When ScNb2 in No. 194 is calculated with PW91, the volume of the conventional unit cell (Z = 2) is 116.4 Å³.
We ran r2SCAN+rVV10 on Cs2UF7 in P21/c and found that its unit cell volume is 809.2 Å³ and its number of atoms in the cell is 40.
When CaIn2Si2 in No. 12 is calculated with PBEsol, the conventional cell volume is 236.5 Å³ and the number of formula units Z is 2.
We ran PBEsol on V2N in No. 141 and found that its unit cell volume (Z = 4) is 125.0 Å³.
We ran PET-MAD-S 1.6 (machine-learned potential) on LiGeF3 in No. 160 and found that its unit cell volume (hexagonal axes) is 201.5 Å³, its number of atoms in the cell is 15 and its volume per atom is 13.43 Å³.
When Rb3Nd2SmO6 in No. 12 is calculated with r²SCAN, the unit cell volume (24 atoms) is 447.4 Å³ and the volume per atom is 18.64 Å³.
When Sr2RuSnO6 in No. 87 is calculated with MACE-MPA-0 (machine-learned potential), the unit-cell volume (Z = 2) is 264.8 Å³ and the volume per atom is 13.24 Å³.
When ordered Zr0.5Ti0.5Se2 in No. 115 is calculated with SevenNet-l3i5 (machine-learned potential), the cell volume (6 atoms) is 140.0 Å³.
When Pt4PdFe7 in No. 2 is calculated with PBEsol, the unit-cell volume is 157.0 Å³ and the number of atoms in the cell is 12.
We ran GFN1-xTB (tight binding) on Ga3AlO6 in Cm and found that its unit cell volume (20 atoms) is 221.1 Å³.
We ran r²SCAN on tetragonal Ta in No. 136 and found that its cell volume V is 552.9 Å³, its number of atoms in the cell is 30 and its volume per atom is 18.43 Å³.
When Co2ZnGa4Ge in No. 35 is calculated with r2SCAN+rVV10, the unit cell volume is 479.7 Å³ and the number of atoms in the cell is 32.